Calculated properties

Q: What does r²SCAN give for Mn2Fe3Ge in P6_3/mmc, no. 194 (remark: the magnetic order is undecided)?
A: The total magnetic moment is 14.39 μB/formula unit.

Task: estimate the HSE result for Fe5Ni7 in Cmmm (remark: another spin order may be lower).
Answer: magnetic moment 20.93 μB per formula unit

Q: What does GGA-PBEsol give for MgRu2Al2 in I4/mmm, no. 139?
A: The total spin moment per formula unit is 0.00 μB.

Q: What does r²SCAN give for GdAgGe in P-62m, no. 189 (remark: the magnetic order is undecided)?
A: The net magnetic moment is 0.00 μB/formula unit.

Task: estimate the r²SCAN result for CsCl-type BeCo.
Answer: total spin moment 0.42 μB per formula unit

Q: What does HSE give for MgCo3V4O12 in Im-3, no. 204 (remark: doubtful: the run may have ended in a false, metastable or unconverged electronic or spin state; another spin order may be lower)?
A: The total magnetic moment is 7.01 μB per formula unit.

Task: estimate the r²SCAN result for Sc3FeC4 in Immm.
Answer: net magnetic moment 0.50 μB per formula unit

Task: estimate the rev-vdW-DF2 result for SbBO3 in P2_1, no. 4.
Answer: net magnetic moment 0.00 μB per formula unit

Task: estimate the r²SCAN result for LaY12Co6 in Im-3, no. 204.
Answer: net moment m per formula unit 2.79 μB

Q: What does r2SCAN+rVV10 give for CdIn2Zr2S8 in Imm2, no. 44?
A: The magnetic moment is 0.00 μB/formula unit.

Task: estimate the r²SCAN result for Nb2CoMo6 in C2/m, no. 12 (remark: another spin order may be lower).
Answer: magnetic moment per formula unit 2.45 μB

Q: What does rev-vdW-DF2 give for Tl2TaNb2S6 in R32, no. 155?
A: The total magnetic moment is 0.00 μB per formula unit.

Task: estimate the r2SCAN+rVV10 result for CdGaSbTe in R3m, no. 160.
Answer: total magnetic moment per formula unit 0.00 μB

Q: What does r2SCAN+rVV10 give for Sc4ZrRe2C7 in Cmmm, no. 65?
A: The magnetic moment is 0.00 μB/formula unit.

Task: estimate the r²SCAN result for SrNi4Si in C2/m.
Answer: total magnetic moment 0.00 μB/formula unit

Task: estimate the r²SCAN result for HgRh2S4 in Fd-3m, no. 227.
Answer: magnetic moment 0.00 μB per formula unit

Q: What does r2SCAN+rVV10 give for BaSrHf2N4 in P4mm, no. 99?
A: The total magnetic moment is 0.00 μB/formula unit.

Q: What does r²SCAN give for CrV3O6F2 in Amm2 (remark: another spin order may be lower)?
A: The net magnetic moment is 7.00 μB per formula unit.

Task: estimate the GGA-PBEsol result for Fe5GaCd2 in P4/mmm, no. 123 (remark: another spin order may be lower).
Answer: magnetic moment per formula unit 11.31 μB

Task: estimate the r2SCAN+rVV10 result for CdMnTe2 in Pmm2, no. 25 (remark: not the ground state).
Answer: magnetic moment 5.0 μB per formula unit

Task: estimate the r2SCAN+U result for ErNi2ScO5 in Cmcm, no. 63 (remark: 4f moments left out).
Answer: net magnetic moment 0.00 μB per formula unit

Q: What does r²SCAN give for Zr8Co2Pt in C2/m, no. 12?
A: The total spin moment is 0.00 μB per formula unit.

Q: What does r2SCAN+rVV10 give for Y2Si3 in Immm, no. 71?
A: The net magnetic moment is 0.00 μB per formula unit.

Task: estimate the r²SCAN result for BaBiI in P4/nmm, no. 129.
Answer: total spin moment 0.00 μB per formula unit

Q: What does r²SCAN give for kusachiite (bismuth cuprate)?
A: The net moment is 0.00 μB/formula unit.

Task: estimate the r²SCAN result for Ce3Ga in Pm-3m.
Answer: total spin moment 3.97 μB/formula unit

Task: estimate the r²SCAN result for Li2Ca3NiO6 in C2/m, no. 12.
Answer: total spin moment 0.00 μB/formula unit

Task: estimate the r²SCAN result for β-AgCuPO4.
Answer: total magnetic moment 0.00 μB/formula unit

Q: What does r²SCAN give for Ca2Rh2Ge in Fdd2?
A: The magnetic moment per formula unit is 0.00 μB.

Task: estimate the LDA (VWN) result for BaCaRuAlO6 in F-43m, no. 216 (remark: not the ground state).
Answer: total magnetic moment 1.95 μB/formula unit

Task: estimate the r²SCAN result for GdYSc3GaO6(O2)3 in P1, no. 1 (remark: the magnetic order is undecided).
Answer: total spin moment 7.00 μB per formula unit

Task: estimate the BEEF-vdW result for Fe7Si in I4/mmm, no. 139.
Answer: net moment 15.46 μB/formula unit